{"formula": "PtSi₃P₂", "sg": "P1, #1", "xc": "r2SCAN+SOC", "remark": "The undoped crystal's own electrons and holes change the coefficient by 10 μV/K or more up to 10¹⁹ per cm³ at 900 K, and the second set's often at heavier doping and lower temperature too. Those values hang on the gap, and on giving electrons and holes the same relaxation time. r2SCAN usually makes a gap too narrow. HSE06 gives these bands a gap of 1.00 eV", "S_undoped(600 K) [μV K⁻¹]": -156, "S_undoped(900 K) [μV K⁻¹]": -139}
{"formula": "CuHg₂GaSe₄", "sg": "I4̄2m, #121", "xc": "r2SCAN+SOC", "remark": "The undoped crystal's own electrons and holes change the coefficient by 10 μV/K or more up to 10¹⁹ per cm³ at 300 K, up to 10²⁰ at 600 K and up to 10²⁰ at 900 K, and the second set's often at heavier doping and lower temperature too. Those values, of which some even have their sign reversed, hang on the gap, and on giving electrons and holes the same relaxation time. r2SCAN can close a real gap", "Seebeck coefficient S_a of the undoped material at 300 K [μV K⁻¹]": -76, "Seebeck coefficient S_a of the undoped material at 600 K [μV K⁻¹]": -69, "Seebeck coefficient S_a of the undoped material at 900 K [μV K⁻¹]": -66, "Seebeck coefficient S_c of the undoped material at 300 K [μV K⁻¹]": -65, "Seebeck coefficient S_c of the undoped material at 600 K [μV K⁻¹]": -53, "Seebeck coefficient S_c of the undoped material at 900 K [μV K⁻¹]": -49}
{"formula": "IrSb₂", "sg": "P2₁/c, #14", "xc": "r2SCAN+SOC", "remark": "The undoped crystal's own electrons and holes change the coefficient by 10 μV/K or more up to 10¹⁸ per cm³ at 600 K and up to 10¹⁹ at 900 K, and the second set's often at heavier doping and lower temperature too. Those values hang on the gap, and on giving electrons and holes the same relaxation time. HSE06 gives these bands a gap of 0.81 eV", "S (undoped, third-best conducting axis, 300 K) [μV K⁻¹]": 703, "S (undoped, third-best conducting axis, 600 K) [μV K⁻¹]": 355, "S (undoped, third-best conducting axis, 900 K) [μV K⁻¹]": 239}
{"formula": "PdSnS", "sg": "Pca2₁, #29", "xc": "r2SCAN+SOC", "remark": "The undoped crystal's own electrons and holes change the coefficient by 10 μV/K or more up to 10¹⁹ per cm³ at 300 K, up to 10²⁰ at 600 K and up to 10²⁰ at 900 K, and the second set's often at heavier doping and lower temperature too. Those values, of which some even have their sign reversed, hang on the gap, and on giving electrons and holes the same relaxation time. r2SCAN usually makes a gap too narrow. HSE06 gives these bands a gap of 0.33 eV", "S_undoped(300 K) [μV K⁻¹]": -156, "S_undoped(600 K) [μV K⁻¹]": -82, "S_undoped(900 K) [μV K⁻¹]": -64}
{"formula": "TmBi₂O₄Br", "sg": "P4/mmm, #123", "xc": "r2SCAN+SOC", "S_undoped(900 K) [μV K⁻¹]": -544}
{"formula": "α-BaZn₂As₂", "sg": "Pnma, #62", "xc": "HSE06+SOC", "Seebeck coefficient S_a of the undoped material at 600 K [μV K⁻¹]": 344, "Seebeck coefficient S_a of the undoped material at 900 K [μV K⁻¹]": 217, "intrinsic b-axis thermopower at 600 K [μV K⁻¹]": -537, "intrinsic b-axis thermopower at 900 K [μV K⁻¹]": -392}
{"formula": "Hf2Ni2GaBi", "sg": "I-42d", "xc": "HSE06+SOC", "Seebeck coefficient S_a of the undoped material at 300 K [μV K⁻¹]": -380, "Seebeck coefficient S_a of the undoped material at 600 K [μV K⁻¹]": -174, "Seebeck coefficient S_a of the undoped material at 900 K [μV K⁻¹]": -118, "Seebeck coefficient S_c of the undoped material at 300 K [μV K⁻¹]": 201, "Seebeck coefficient S_c of the undoped material at 600 K [μV K⁻¹]": -24, "Seebeck coefficient S_c of the undoped material at 900 K [μV K⁻¹]": -47}
{"formula": "dicalcium stannide", "sg": "Pnma, #62", "xc": "HSE06+SOC", "Seebeck coefficient S_a of the undoped material at 300 K [μV K⁻¹]": 506, "Seebeck coefficient S_a of the undoped material at 600 K [μV K⁻¹]": 263, "Seebeck coefficient S_a of the undoped material at 900 K [μV K⁻¹]": 173, "intrinsic b-axis thermopower at 300 K [μV K⁻¹]": -657, "intrinsic b-axis thermopower at 600 K [μV K⁻¹]": -401, "intrinsic b-axis thermopower at 900 K [μV K⁻¹]": -313}
{"formula": "thorium(IV) nitride", "sg": "R3̄m, #166", "xc": "r2SCAN+SOC", "Seebeck coefficient S_a of the undoped material at 900 K [μV K⁻¹]": 166, "Seebeck coefficient S_c of the undoped material at 900 K [μV K⁻¹]": -1090}
{"formula": "SrMg5Sb4", "sg": "P-3m1", "xc": "r2SCAN+SOC", "remark": "The undoped crystal's own electrons and holes change the coefficient by 10 μV/K or more up to 10¹⁸ per cm³ at 600 K and up to 10¹⁹ at 900 K, and the second set's often at heavier doping and lower temperature too. Those values hang on the gap, and on giving electrons and holes the same relaxation time. r2SCAN usually makes a gap too narrow. HSE06 gives these bands a gap of 0.71 eV", "Seebeck coefficient S_a of the undoped material at 600 K [μV K⁻¹]": -448, "Seebeck coefficient S_a of the undoped material at 900 K [μV K⁻¹]": -332, "Seebeck coefficient S_c of the undoped material at 600 K [μV K⁻¹]": 461, "Seebeck coefficient S_c of the undoped material at 900 K [μV K⁻¹]": 311}
{"formula": "Cu₂ZnSnSeS₃", "sg": "P1, #1", "xc": "HSE06+SOC", "undoped thermopower at 600 K with ∇T along the direction of best electrical conduction [μV K⁻¹]": -444, "undoped thermopower at 900 K with ∇T along the direction of best electrical conduction [μV K⁻¹]": -291, "S (undoped, second-best conducting axis, 600 K) [μV K⁻¹]": -667, "S (undoped, second-best conducting axis, 900 K) [μV K⁻¹]": -396, "S (undoped, third-best conducting axis, 600 K) [μV K⁻¹]": -621, "S (undoped, third-best conducting axis, 900 K) [μV K⁻¹]": -346}
{"formula": "ordered Na₀.₅Li₁.₅Si₃", "sg": "Pnma, #62", "xc": "HSE06+SOC", "S_undoped(300 K) [μV K⁻¹]": 169, "S_undoped(600 K) [μV K⁻¹]": 53}
{"formula": "Ba₃Sr₂CaTe₆", "sg": "C2/m, #12", "xc": "HSE06+SOC", "S_undoped(900 K) [μV K⁻¹]": -305}
{"formula": "SiAs₂Te₄", "sg": "R3̄m, #166", "xc": "HSE06+SOC", "S_undoped(900 K) [μV K⁻¹]": -51}
{"formula": "niobium dioxide", "sg": "P2₁/c, #14", "xc": "r2SCAN+SOC", "remark": "The undoped crystal's own electrons and holes change the coefficient by 10 μV/K or more up to 10¹⁹ per cm³ at 600 K and up to 10²⁰ at 900 K, and the second set's often at heavier doping and lower temperature too. Those values, of which some even have their sign reversed, hang on the gap, and on giving electrons and holes the same relaxation time. r2SCAN usually makes a gap too narrow. HSE06 gives these bands a gap of 1.16 eV", "undoped thermopower at 300 K with ∇T along the direction of best electrical conduction [μV K⁻¹]": -694, "undoped thermopower at 600 K with ∇T along the direction of best electrical conduction [μV K⁻¹]": -418, "undoped thermopower at 900 K with ∇T along the direction of best electrical conduction [μV K⁻¹]": -319, "S (undoped, second-best conducting axis, 300 K) [μV K⁻¹]": -577, "S (undoped, second-best conducting axis, 600 K) [μV K⁻¹]": -385, "S (undoped, second-best conducting axis, 900 K) [μV K⁻¹]": -308}
{"formula": "ordered GeTe₀.₈Se₀.₂", "sg": "I4/mmm, #139", "xc": "r2SCAN+SOC", "remark": "The undoped crystal's own electrons and holes change the coefficient by 10 μV/K or more up to 10¹⁸ per cm³ at 300 K, up to 10¹⁹ at 600 K and up to 10²⁰ at 900 K, and the second set's often at heavier doping and lower temperature too. Those values hang on the gap, and on giving electrons and holes the same relaxation time. r2SCAN usually makes a gap too narrow. HSE06 gives these bands a gap of 0.25 eV", "Seebeck coefficient S_a of the undoped material at 600 K [μV K⁻¹]": 123, "Seebeck coefficient S_a of the undoped material at 900 K [μV K⁻¹]": 98}
{"formula": "Ge5Te4S", "sg": "Imm2", "xc": "r2SCAN+SOC", "remark": "The undoped crystal's own electrons and holes change the coefficient by 10 μV/K or more up to 10¹⁹ per cm³ at 600 K and up to 10¹⁹ at 900 K, and the second set's often at heavier doping and lower temperature too. Those values hang on the gap, and on giving electrons and holes the same relaxation time. r2SCAN usually makes a gap too narrow. HSE06 gives these bands a gap of 0.47 eV", "S_undoped(300 K) [μV K⁻¹]": 268, "S_undoped(600 K) [μV K⁻¹]": 155, "S_undoped(900 K) [μV K⁻¹]": 102}
{"formula": "erniggliite (Tl₂SnAs₂S₆)", "xc": "HSE06+SOC", "Seebeck coefficient S_a of the undoped material at 900 K [μV K⁻¹]": -630, "Seebeck coefficient S_c of the undoped material at 900 K [μV K⁻¹]": 201}
{"formula": "Ag₂Cu₂TiS₄", "sg": "I4̄2m, #121", "xc": "r2SCAN+SOC", "S_undoped(900 K) [μV K⁻¹]": 193}
{"formula": "ThGa2", "sg": "I41/amd", "xc": "HSE06+SOC", "Seebeck coefficient S_a of the undoped material at 300 K [μV K⁻¹]": -6, "Seebeck coefficient S_a of the undoped material at 600 K [μV K⁻¹]": -11, "Seebeck coefficient S_a of the undoped material at 900 K [μV K⁻¹]": -4, "Seebeck coefficient S_c of the undoped material at 300 K [μV K⁻¹]": 17, "Seebeck coefficient S_c of the undoped material at 600 K [μV K⁻¹]": 17, "Seebeck coefficient S_c of the undoped material at 900 K [μV K⁻¹]": 21}
{"formula": "Cu₂SnSe₂S", "sg": "Cmc2₁, #36", "xc": "r2SCAN+SOC", "remark": "The undoped crystal's own electrons and holes change the coefficient by 10 μV/K or more up to 10¹⁹ per cm³ at 300 K, up to 10²⁰ at 600 K and up to 10²⁰ at 900 K, and the second set's often at heavier doping and lower temperature too. Those values, of which some even have their sign reversed, hang on the gap, and on giving electrons and holes the same relaxation time. r2SCAN usually makes a gap too narrow. HSE06 gives these bands a gap of 0.43 eV", "Seebeck coefficient S_a of the undoped material at 300 K [μV K⁻¹]": -108, "Seebeck coefficient S_a of the undoped material at 600 K [μV K⁻¹]": -114, "Seebeck coefficient S_a of the undoped material at 900 K [μV K⁻¹]": -124, "intrinsic b-axis thermopower at 300 K [μV K⁻¹]": -52, "intrinsic b-axis thermopower at 600 K [μV K⁻¹]": -53, "intrinsic b-axis thermopower at 900 K [μV K⁻¹]": -57}
{"formula": "Sr5Sn3", "sg": "I4/mcm", "xc": "HSE06+SOC", "Seebeck coefficient S_a of the undoped material at 300 K [μV K⁻¹]": -23, "Seebeck coefficient S_a of the undoped material at 600 K [μV K⁻¹]": -75, "Seebeck coefficient S_a of the undoped material at 900 K [μV K⁻¹]": -98, "Seebeck coefficient S_c of the undoped material at 300 K [μV K⁻¹]": 15}
{"formula": "AgAuAl2O4", "sg": "P-6m2", "xc": "r2SCAN+SOC", "remark": "The undoped crystal's own electrons and holes change the coefficient by 10 μV/K or more up to 10¹⁸ per cm³ at 600 K and up to 10¹⁹ at 900 K, and the second set's often at heavier doping and lower temperature too. Those values hang on the gap, and on giving electrons and holes the same relaxation time. r2SCAN usually makes a gap too narrow. HSE06 gives these bands a gap of 1.36 eV", "Seebeck coefficient S_a of the undoped material at 600 K [μV K⁻¹]": 382, "Seebeck coefficient S_a of the undoped material at 900 K [μV K⁻¹]": 280, "Seebeck coefficient S_c of the undoped material at 600 K [μV K⁻¹]": -641, "Seebeck coefficient S_c of the undoped material at 900 K [μV K⁻¹]": -466}
{"formula": "rhenium ditelluride", "sg": "P1̄, #2", "xc": "r2SCAN+SOC", "remark": "The undoped crystal's own electrons and holes change the coefficient by 10 μV/K or more up to 10¹⁹ per cm³ at 600 K and up to 10²⁰ at 900 K, and the second set's often at heavier doping and lower temperature too. Those values hang on the gap, and on giving electrons and holes the same relaxation time. r2SCAN usually makes a gap too narrow. HSE06 gives these bands a gap of 0.81 eV", "undoped thermopower at 300 K with ∇T along the direction of best electrical conduction [μV K⁻¹]": 208, "undoped thermopower at 600 K with ∇T along the direction of best electrical conduction [μV K⁻¹]": 158, "undoped thermopower at 900 K with ∇T along the direction of best electrical conduction [μV K⁻¹]": 125, "S (undoped, second-best conducting axis, 300 K) [μV K⁻¹]": 297, "S (undoped, second-best conducting axis, 600 K) [μV K⁻¹]": 146, "S (undoped, second-best conducting axis, 900 K) [μV K⁻¹]": 134}
{"formula": "Sr8P5F", "sg": "I-4", "xc": "HSE06+SOC", "S_undoped(900 K) [μV K⁻¹]": -431}